Mn₁₂Mo₄Re₁₂W in I4̄3m | DFT (PBE) | volume of the unit cell (Z = 2) 776.6 Å³
KMgSb in P6₃/mmc | DFT (PBEsol) | volume of the unit cell (Z = 2) 199.1 Å³
D022 Al₃Ti | OFR2 | volume of the unit cell 124.2 Å³ | number of formula units Z 2
KNbO3 in Pm-3m | DFT (PBE) | volume of the unit cell (5 atoms) 65.47 Å³
WMoO6 in P21/m | rev-vdW-DF2 | volume of the unit cell 203.8 Å³ | number of formula units Z 2
NiRuSi₂ in Pmn2₁ | PET-OMat-S (machine-learned potential) | volume of the unit cell (8 atoms) 103.8 Å³
In₃Pd₄Sn₃ in Pm | r2SCAN meta-GGA | volume of the unit cell (Z = 2) 410.2 Å³ | volume per atom 20.51 Å³
CKN in Cc | r2SCAN meta-GGA | volume of the unit cell 270.2 Å³ | number of atoms in the cell 12
La₂Nb₂O₉Si in C2/m | DFT (PBEsol) | volume of the unit cell 715.8 Å³ | number of atoms in the cell 56
B₁₂Cu₄S₇ in I4₁ | r²SCANh | volume of the unit cell (92 atoms) 1187 Å³
BiCHf₂ in P6₃/mmc | r2SCAN meta-GGA | volume of the unit cell (8 atoms) 144.9 Å³
CaMo₂O₅ in P2₁/m | HSE03 (remark: doubtful: the cell isn't fully relaxed) | volume of the unit cell 207.5 Å³ | number of atoms in the cell 16